## monoclinic Li₂CaThS₄ in P2/m
r2SCAN shifted to the HSE06 gap results
long-wavelength refractive index: 2.28
high-frequency dielectric constant: 5.20
n(589 nm): 2.39
long-wavelength refractive-index anisotropy: 0.092
birefringence at 589 nm: 0.104
Abbe coefficient: 15

## tetragonal Cs₂UOI₅ in I4mm
r2SCAN+U shifted to the HSE06 gap results
long-wavelength refractive index: 1.88
high-frequency dielectric constant: 3.53
n(589 nm): 1.96
long-wavelength refractive-index anisotropy: 0.002
birefringence at 589 nm: 0.009
Abbe coefficient: 11

## Ni(NO3)2·2H2O in P21/c
r2SCAN+U+rVV10 shifted to the HSE06 gap results
long-wavelength refractive index: 1.67
high-frequency dielectric constant: 2.78
n(589 nm): 1.69
long-wavelength refractive-index anisotropy: 0.211
birefringence at 589 nm: 0.225
Abbe coefficient: 40

## monoclinic LiGaI₃ in P2₁/m
r2SCAN+rVV10 shifted to the HSE06 gap results
long-wavelength refractive index: 2.15
high-frequency dielectric constant: 4.64
n(589 nm): 2.26
long-wavelength refractive-index anisotropy: 0.046
birefringence at 589 nm: 0.025
Abbe coefficient: 13

## Ag3Bi3ZrSe8 in R-3m
r2SCAN shifted to the HSE06 gap+SOC results
long-wavelength refractive index: 4.21
high-frequency dielectric constant: 17.7
n(589 nm): 4.78
long-wavelength refractive-index anisotropy: 0.566
birefringence at 589 nm: 0.234
E_onset (direct absorption, α = 1/μm): 1.29 eV